Simulation summary

Ca5 Mg6 Sc1 in Immm | r²SCAN | electric field gradient Vzz at Sc 0.53 ×10²¹ V/m² | EFG asymmetry (Sc) 0.84 | absolute value of eQV_zz/h at the scandium nucleus 2.84 MHz | frequency of the uppermost Sc NQR line 0.563 MHz
Cd3 Gd3 Rh2 in P-62m, 155Gd Mössbauer spectrum | r²SCAN | isomer shift δ at the Gd site referred to a source embedded in SmPd₃ 0.24 mm/s | Gd Mössbauer quadrupole coupling constant e²qQ 5.29 mm/s | electric field gradient Vzz at Gd 12.0 ×10²¹ V/m² | EFG asymmetry (Gd) 0.08
Br3 Cs2 F2 Rb3 in I4/mmm | r²SCAN+rVV10 | enthalpy of formation -2.3 eV atom⁻¹
ordered In₀.₅Al₀.₅Sb in R3m, 121Sb Mössbauer spectrum | r²SCAN+rVV10 | site-averaged isomer shift δIS (rel. to InSb) 0.96 mm/s
Ag3 F8 Pt1 in C222 | r²SCAN | MFA critical temperature Tc 31 K | Curie–Weiss temperature 31 K | energy width of the spin-wave spectrum 25 meV
Br6 Na1 Np1 Rb1 in P-31c | r²SCAN+rVV10 | VB effective density of states at room temperature 8.4e+20 per cm³ | splitting between the top valence band and the next same-spin band 0.00 eV | separation of the valence-band edges of the two spin channels 0.63 eV
ferroelectric orthorhombic HfO₂(100)/SrO(100) stack | r²SCAN+rVV10 | separation work 1.53 J m-2 | minimum distance across the interface d_min 2.13 Å | interface dipole 2.96 eV
As1 S2 in C2 | r²SCAN and r²SCAN+rVV10 | ε∞ 7.21 | lattice contribution to the static dielectric constant 2.52 | refractive index 2.69 | optical anisotropy Δn 0.720 | normal-incidence reflectance below the band gap 0.209 | optical polarizability 11.3 Å³ per formula unit
As2 Ce1 La1 O2 Zn2 in P4mm | r²SCAN | shortest Ce–O bond length 2.35 Å | shortest La–O bond length 2.39 Å | shortest Zn–As bond length 2.55 Å
Li2 Pb1 Sb2 Sr1 in P-3m1 | r²SCAN+rVV10 | conduction-band effective mass parallel to the ab plane 0.24 m₀ | electron effective mass along c 0.15 m₀
Cl1 H2 Hg1 N1 in Pmma | r²SCAN+rVV10 | mean onsite force constant of the mercury atoms 206 N/m | mean onsite force constant of the nitrogen atoms 653 N/m | mean onsite force constant of the hydrogen atoms 253 N/m | mean onsite force constant of the chlorine atoms 34 N/m
Cu2 Ge3 O8 in C2/m | r²SCAN | average volume per atom 10 Å^3/atom
Se2 Y4 Zn1 in C2/m | r²SCAN+rVV10 | 4d-projected local density of states at the Fermi level per eV per yttrium atom 0.88 | 3d-projected local density of states at the Fermi level per eV per zinc atom 0.015 | 4p-projected local density of states at the Fermi level per eV per selenium atom 0.072
amorphous Ge30Te26S24Se20 | r²SCAN+rVV10 (remark: a learned potential made the glass) | mass per unit volume 4.22 g cm⁻³
C4 Cu2 K1 Rb1 in P4/mmm, 1/1 superlattice | r²SCAN | average volume per atom 24 Å^3/atom
Pt1 Sc3 Si2 Y3 in P-62m | PBEsol | density of electronic states g(E) within roughly 0.2 eV on either side of the Fermi level 1.458 states/eV per atom | Voigt–Reuss–Hill shear modulus 37.38 GPa | polycrystalline Young's modulus (Hill) 97.78 GPa | elastic stiffness coefficient c11 120.4 GPa | elastic stiffness coefficient c12 63.94 GPa | elastic stiffness coefficient c13 70.06 GPa